Calculated properties

PET-MAD-S 1.6 (machine-learned potential) gives ordered AlAs0.5P0.5 in P-6m2 (1/1 superlattice) a θD from elastic constants of 389.3 K.
DFT (PBEsol) predicts that Zr4AsSe5 in C2/m has a θD from elastic constants of 304.0 K.